Simulation summary

We ran r2SCAN+U on AgCuFe2O4 (P-6m2) (at 300 K) and found that its single-grain lattice thermal conductivity κl (a axis, 100 nm grain) is 9.8 W m⁻¹ K⁻¹, its κL along b in a single 100 nm grain is 9.8 W m⁻¹ K⁻¹ and its single-grain lattice thermal conductivity κl (c axis, 100 nm grain) is 13 W m⁻¹ K⁻¹.